DFT results

- ZnY₃N (Pmmm, #47): hybrid DFT (HSE06) unit cell volume (5 atoms) 109.6 Å³, volume per atom 21.92 Å³
- LaAl (Cmcm, #63): hybrid DFT (HSE06) unit cell volume (16 atoms) 426.4 Å³
- ScB12 (Fm-3m): DFT (r2SCAN) unit cell volume (Z = 4) 405.1 Å³, volume per atom 7.791 Å³
- Mg₃Au₂Al₅ (C2/c, #15): DFT-PBEsol unit cell volume 1475 Å³, number of formula units Z 8